## GaAs grown at 700 °C (anion share 0.8) with Zn at a doping level of 10^19.15 cm⁻³
VASP (PBEsol with hybrid band edges) results
log10 p (cm^-3): 19.15
acceptor ionization energy: 0.0223 eV
supersaturation in energy terms: -0.321 eV

## 1200 °C-grown Si with 10^20.12/cm³ Ga doping and 10^20/cm³ Sn co-doping
VASP (PBEsol with hybrid band edges) results
log10 p (cm^-3): 20.12
log10 of the solubility limit in cm⁻³: 20.04
supersaturation in energy terms: 0.0447 eV

## sodium-doped SnS with a dopant concentration of 10^18.35 cm⁻³, annealed at 250 °C after growth at 250 °C, an anion share of 1 and a hydrogen partial pressure of 10^−2 bar
HSE (33% exact exchange) defect energies in mass action results
remark: hydrogen from H2 or its compound with the anion, whichever gives it the lower chemical potential
log10 p (cm^-3): 18.36
supersaturation in energy terms: -0.0805 eV

## silicon–germanium containing 28% germanium and 10^19.91 gallium atoms/cm³, annealed at 300 °C following growth at 760 °C in a hydrogen ambient of 10^−1 bar
Our DFT code (r²SCAN) results
log10 p (cm^-3): 19.91
acceptor ionization energy: 0.0310 eV
log10 of the solubility limit in cm⁻³: 20.28
supersaturation in energy terms: -0.165 eV

## tantalum-doped WS₂ with a dopant concentration of 10^20.7 cm⁻³, annealed at 425 °C after growth at 925 °C, an anion share of 0.7 and a hydrogen partial pressure of 10^−3.5 bar
Our DFT code (r²SCAN) results
remark: hydrogen from H2 or its compound with the anion, whichever gives it the lower chemical potential
log10 p (cm^-3): 20.70
acceptor ionization energy: 0.110 eV
supersaturation in energy terms: -0.00444 eV

## 1000 °C-grown GaP + 45% GaAs alloy (anion share 0.55, Zn dopant at 10^17 atoms/cm³)
VASP (PBEsol) results
log10 p (cm^-3): 16.98
log10 of the compensating charge density in e/cm³: 14.71
log10 of the solubility limit in cm⁻³: 20.72
supersaturation in energy terms: -1.40 eV

## 750 °C-grown GaAs + 5% GaP alloy (anion share 0, Zn dopant at 10^17 atoms/cm³)
Our DFT code (r²SCAN) results
log10 p (cm^-3): 17.15
log10 of the solubility limit in cm⁻³: 19.72
supersaturation in energy terms: -0.874 eV

## (Ta, O) co-doped MoSe₂–40% MoS₂ (10^20.7 cm⁻³ Ta, 10^16.3 cm⁻³ O) annealed at 675 °C after growth at 1100 °C in 10^−4 bar of hydrogen at anion share 0
Our DFT code (r²SCAN) results
remark: hydrogen from H2 or its compound with the anion, whichever gives it the lower chemical potential
log10 p (cm^-3): 20.70
log10 of the solubility limit in cm⁻³: 20.95
supersaturation in energy terms: -0.180 eV